AM05 gives N2 Si1 Sr1 [Cmce, #64] (remark: doubtful: it includes the strain energy of another functional's geometry) a formation enthalpy of -1.22 eV atom⁻¹.
HSE06 hybrid DFT predicts that C4 Fe11 Mo1 [P1, #1] has a calculated VBM–CBM gap of 0.00 eV.
r2SCAN meta-GGA gives Y3Ag3Zn2 [P-62m] a Drude plasma frequency of 3.01 eV, an rms Fermi velocity ⟨v_F²⟩^(1/2) of 2.77 ×10⁵ m/s, a resistivity–mean free path product (ρλ) of 17.7 ×10⁻¹⁶ Ω m², an ωp,min of 2.47 eV, a maximum plasma frequency of 3.87 eV and a ρ × λ (best axis) of 11.5 ×10⁻¹⁶ Ω m².
r2SCAN meta-GGA gives F10 Rb1 Y3 [Fm-3m, #225] a mass-specific isochoric heat capacity at 298 K of 0.561 J/(g K).